Calculated properties

| Crystal | Space group | Theory | Remark | Result |
|---|---|---|---|---|
| D022 Ni3Al | - | r²SCAN+rVV10 | - | unit cell volume 87.27 Å³; number of formula units Z 2 |
| Cs2Sn3I8 | C2/m | HSE06 | - | unit cell volume 1370 Å³; number of formula units Z 2 |
| WVO4 | Cmmm | SevenNet-0 (machine-learned potential) | doubtful: it relaxed to a cell whose proportions differ from the given one's by over 8% | unit cell volume (12 atoms) 137.8 Å³ |
| tetragonal SrAl2SnO6 | P4/mmm, #123 | rigid-ion Morse (force field) | - | unit cell volume (10 atoms) 103.6 Å³ |
| tetragonal Mg8Hg7CdZn16S32 | P-42m, #111 | r²SCANh | - | unit cell volume 1390 Å³; number of atoms in the cell 64 |
| orthorhombic Sr2CdAsSb | Cmc2_1, #36 | HSE06 | - | unit cell volume 631.4 Å³; number of formula units Z 4 |
| cubic Ni4N | P-43m, #215 | PET-OMAD-S (machine-learned potential) | - | unit cell volume (Z = 1) 51.76 Å³; volume per atom 10.35 Å³ |
| triclinic C7H7NO3Se | P-1, #2 | r²SCAN+rVV10 | - | unit cell volume 373.5 Å³; number of formula units Z 2; volume per atom 9.830 Å³ |
| cubic Ta5V3Mo4Os4 | P-43m, #215 | SevenNet-l3i5 (machine-learned potential) | - | unit cell volume 251.0 Å³; number of formula units Z 1 |
| V2Al3 | P4132 | r²SCAN+D3(BJ)-ATM | - | unit cell volume (Z = 4) 293.8 Å³ |
| RbTc3Br10 | C2/m | r²SCAN+rVV10 | - | unit cell volume 1612 Å³; number of formula units Z 4 |
| scheelite-type SrZnF4 | - | r²SCAN0 | - | unit cell volume (24 atoms) 340.3 Å³ |
| antiperovskite Lu3InN | Pm-3m | HSE06 | - | unit cell volume 102.7 Å³; number of atoms in the cell 5 |
| CoV2O4 | I41/amd | r²SCAN+U | - | unit cell volume (Z = 4) 299.3 Å³; volume per atom 10.69 Å³ |
| rhombohedral Hf2CH | R-3m, #166 | rVV10 | - | unit cell volume (hexagonal axes) 149.8 Å³; number of atoms in the cell 12 |
| tetragonal KPb2Ta3O10 | P4/mmm, #123 | r2SCAN | - | unit cell volume 236.5 Å³; number of atoms in the cell 16 |